Within r²SCAN, ZrPd2O6 [P-31m] (remark: doubtful) is found to have a me* of 0.85 m0.
Within r2SCAN+U+rVV10, CdI2-type TiCl2 is found to have a F_vib(50 K) of 35 meV/atom, a F_vib(100 K) of 32 meV/atom, a F_vib(200 K) of 16 meV/atom, a F_vib(298 K) of -11 meV/atom, a F_vib(600 K) of -136 meV/atom and a F_vib(1000 K) of -360 meV/atom.